{"compound": "SnSb2Te4", "space_group": "No. 166", "system": "Co_Sn defect, 1-in-4 replacement", "method": "HSE", "remark": "doubtful: the moment doesn't fit the electron count, so bands are partly filled on this k-mesh", "theoretical largest eigenvalue gap in the neighborhood of the Fermi level [eV]": 0.556, "theoretical HOMO-LUMO energy gap ΔEHL [eV]": 0.000, "net spin magnetisation per cell [μ_B]": 2.001, "largest local magnetic moment (spin contribution) [μ_B]": 1.866}
{"compound": "NiZn in contact with β-Ga2O3(100)", "method": "r²SCAN with HSE06 band edges", "remark": "this method failed its lab check", "Schottky barrier Φn [eV]": 0.26, "Schottky barrier Φp [eV]": 3.93}
{"compound": "BaGa2SiO6", "space_group": "No. 15", "method": "r²SCAN with spin–orbit coupling", "hole-band spin splitting [meV]": 0.00, "spin-splitting parameter α of the valence band [eV Å]": 0.00, "CB spin splitting [meV]": 0.00, "spin-splitting parameter α of the conduction band [eV Å]": 0.00}
{"compound": "Ti2WGe2", "space_group": "No. 127", "method": "r²SCAN", "theoretical E_gap [eV]": 0.0}
{"compound": "RaBa11Te4O24", "space_group": "I41/a", "method": "r²SCAN+rVV10", "atomic volume [Å3/atom]": 16}
{"compound": "A15 V3As", "space_group": "Pm-3n", "method": "r²SCAN", "formation energy per atom [eV/atom]": -0.5}
{"compound": "Cs4Ti3S14", "space_group": "No. 15", "method": "r²SCAN+rVV10", "hole effective mass at 16° from the normal to the bc plane [m_e]": 0.48, "hole effective mass mh* at 16° from [001] [m_e]": 7.0, "hole mass along the b-axis [m_e]": 18}
{"compound": "NiPt6Cu", "space_group": "No. 123", "method": "r²SCAN with spin–orbit coupling", "magnetocrystalline anisotropy K [MJ/m³]": -0.20, "magnetic anisotropy ΔE [meV per magnetic atom]": -0.14}
{"compound": "CdSn5O6", "system": "2D form", "method": "LDA", "remark": "doubtful", "CBM depth below vacuum [eV]": 3.1}
{"compound": "HgSnS", "space_group": "No. 156", "method": "r²SCAN with spin–orbit coupling", "hole-band spin splitting [meV]": 5, "CB spin splitting [meV]": 0.00, "spin-splitting parameter α of the conduction band [eV Å]": 0.18}
{"compound": "NbRhGe", "space_group": "F-43m", "system": "holes", "method": "HSE06 with spin–orbit coupling", "S at carrier concentration 1e+18 cm⁻³ and T = 300 K [uV/K]": 571, "S at carrier concentration 1e+19 cm⁻³ and T = 300 K [uV/K]": 375, "S at carrier concentration 1e+20 cm⁻³ and T = 300 K [uV/K]": 200, "S at carrier concentration 1e+21 cm⁻³ and T = 300 K [uV/K]": 101}
{"compound": "amorphous Al47Ti30Hf15Si8 oxide", "method": "r²SCAN with HSE06's shift", "remark": "a learned potential made the glass", "theoretical optical band gap Eg from the Tauc plot [eV]": 4.40, "n (λ = 633 nm)": 1.956}